First-principles data

With r²SCAN, we obtain for the 119Sn Mössbauer spectrum of RhPtSn2 in P-3m1 a Sn Mössbauer shift δ (w.r.t. CaSnO3 or SnO2) of 1.76 mm/s, a quadrupole splitting (QS) at the Sn site of -0.58 mm/s, a main component V_zz of the EFG tensor at Sn of 7.01 ×10²¹ V/m² and an EFG asymmetry (Sn) of 0.00.
With r²SCAN, we obtain for the 119Sn Mössbauer effect in SnAg3Ba2 in Fmmm a Sn Mössbauer shift δ (w.r.t. CaSnO3 or SnO2) of 1.99 mm/s, a quadrupole splitting (QS) at the Sn site of 0.84 mm/s, a main component V_zz of the EFG tensor at Sn of -9.77 ×10²¹ V/m² and an EFG asymmetry (Sn) of 0.48.